First-principles data

| Crystal | Symmetry | Method | Result |
|---|---|---|---|
| MnPd₅S | P4/mmm | r2SCAN meta-GGA | largest local spin moment inside an integration sphere 4.31 μB |
| Ta₂FeGa₃ | P6₃/mmc | r2SCAN meta-GGA | largest local spin moment inside an integration sphere 2.27 μB; average spin splitting in the highest 1 eV of occupied states 0.059 eV; average spin splitting in the lowest 1 eV of unoccupied states 0.060 eV; maximum current spin polarization 0.0 %; relative energy of the lowest-lying non-altermagnetic spin structure (lowest altermagnet taken as zero) 26 meV per magnetic atom |
| Sc₄CoPt | C2/c | r2SCAN meta-GGA | largest local spin moment inside an integration sphere 0.53 μB |